Simulation summary

| Compound | Theory | Result |
|---|---|---|
| CaF<sub>2</sub>(110) (Fm-3m) covered by BiOF(001) (P4/nmm) | r2SCAN+rVV10 | work of interfacial separation 0.818 J/m²; d<sub>min</sub> (film–substrate) 2.26 Å; interfacial dipole energy 0.499 eV |
| Ag(111)/ζ-Fe2N-type V<sub>2</sub>C(111) interface | r2SCAN+rVV10 | work of separation (WoS) 2.36 J/m²; min(W<sub>sep</sub>, 2γ_metal) 2.36 J/m²; angle of contact 24.8 °; interface distance d<sub>int</sub> 1.66 Å |
| HfO<sub>2</sub>(100) (P4<sub>2</sub>/nmc) covered by HfSiO<sub>4</sub>(101) (I4<sub>1</sub>/amd) | r2SCAN+rVV10 | work of interfacial separation 2.47 J/m²; d<sub>min</sub> (film–substrate) 2.03 Å; interfacial dipole energy 0.362 eV |
| SiGe(110) (F-43m) covered by CuCl(110) (F-43m) | r2SCAN+rVV10 | work of separation (WoS) 1.06 J/m²; closest approach of atoms across the junction 2.28 Å; dipole at the interface -1.47 eV |